First-principles data

Q: What does r2SCAN+U give for monoclinic Mo<sub>9</sub>O<sub>25</sub> (Pc, monoclinic)?
A: The energy above hull is 5 meV/atom and the density is 4.02 g/cm³.

Q: What does r2SCAN+rVV10 give for monoclinic Rb<sub>2</sub>PrDyTe<sub>4</sub> (P2/m, monoclinic) (remark: 4f levels left out)?
A: The energy above hull is 5 meV/atom, the density is 5.38 g/cm³ and the formation energy with spin-orbit coupling is -1.643 eV/atom.

Q: What does r²SCAN give for trigonal Nd<sub>2</sub>ONBr (P3m1, trigonal) (remark: 4f levels left out)?
A: The energy above hull is 0.0 meV/atom and the density is 6.31 g/cm³.

Q: What does r²SCAN give for Li5ReN4 (Pmmn)?
A: The energy above hull is 0.0 meV/atom, the cohesive energy is 4.25 eV/atom, the density is 4.28 g/cm³ and the formation energy with spin-orbit coupling is -0.788 eV/atom.

Task: estimate the r2SCAN+U+rVV10 result for monoclinic KCuVCl<sub>6</sub> (C2, monoclinic).
Answer: energy above hull 22 meV/atom and density 2.65 g/cm³

Q: What does r²SCAN give for IrP3O9 (Cc)?
A: The energy above hull is 7 meV/atom, the cohesive energy is 5.23 eV/atom, the density is 4.53 g/cm³ and the formation energy with spin-orbit coupling is -1.942 eV/atom.

Q: What does r²SCAN give for cubic NaY<sub>3</sub>F<sub>10</sub> (Fm-3m, cubic)?
A: The energy above hull is 44 meV/atom, the cohesive energy is 5.83 eV/atom and the density is 4.21 g/cm³.

Q: What does r2SCAN+U give for monoclinic CuPdTeO<sub>6</sub> (C2/c, monoclinic)?
A: The energy above hull is 15 meV/atom, the density is 6.53 g/cm³ and the formation energy with spin-orbit coupling is -0.844 eV/atom.

Task: estimate the r²SCAN result for ThOs4As12 (Im-3).
Answer: energy above hull 0.0 meV/atom, cohesive energy 4.73 eV/atom, density 10.02 g/cm³ and formation energy with spin-orbit coupling -0.431 eV/atom

Task: estimate the r2SCAN+rVV10 result for 3R-ZrCl<sub>2</sub>.
Answer: energy above hull 0.0 meV/atom, cohesive energy 4.91 eV/atom and density 4.19 g/cm³

Task: estimate the r2SCAN+rVV10 result for monoclinic In(HF<sub>2</sub>)F<sub>2</sub> (C2/c, monoclinic).
Answer: energy above hull 68 meV/atom, cohesive energy 3.81 eV/atom and density 4.59 g/cm³

Q: What does r2SCAN+rVV10 give for monoclinic RbCu<sub>2</sub>Sc<sub>3</sub>Te<sub>6</sub> (C2/m, monoclinic)?
A: The energy above hull is 0.0 meV/atom, the cohesive energy is 4.19 eV/atom, the density is 5.38 g/cm³ and the formation energy with spin-orbit coupling is -1.118 eV/atom.

Q: What does r2SCAN+rVV10 give for C12H12CoN10O2 (P21/c)?
A: The energy above hull is 220 meV/atom, the cohesive energy is 4.94 eV/atom and the density is 1.82 g/cm³.

Task: estimate the r2SCAN+U result for triclinic Ag<sub>2</sub>PbNpI<sub>8</sub> (P-1, triclinic).
Answer: energy above hull 34 meV/atom and density 5.51 g/cm³

Q: What does r²SCAN give for triclinic GaPuO<sub>4</sub>(OH)<sub>2</sub> (P-1, triclinic)?
A: The energy above hull is 112 meV/atom, the cohesive energy is 4.59 eV/atom, the density is 6.52 g/cm³ and the formation energy with spin-orbit coupling is -1.867 eV/atom.

Task: estimate the r2SCAN+rVV10 result for monoclinic Rb<sub>2</sub>PuTe<sub>3</sub> (C2/m, monoclinic).
Answer: energy above hull 62 meV/atom, cohesive energy 3.40 eV/atom, density 5.48 g/cm³ and formation energy with spin-orbit coupling -1.256 eV/atom